Simulation summary

compound & symmetry & method & result \\
\hline
WVMo2S8 & P-6m2 & r2SCAN+D3(BJ) & cell volume V (12 atoms) 213.5 Å³; volume per atom 17.79 Å³ \\
cubic AuCu$_2$Pt & No. 225 & r2SCAN & cell volume V 221.9 Å³; number of atoms in the cell 16 \\
monoclinic BrI$_4$Pb$_2$Rb & No. 12 & vdW-DF3-opt2 & cell volume V 1188 Å³; number of atoms in the cell 32 \\
CeNiSn3 & Cmmm & r2SCAN & cell volume V (20 atoms) 480.8 Å³; volume per atom 24.04 Å³ \\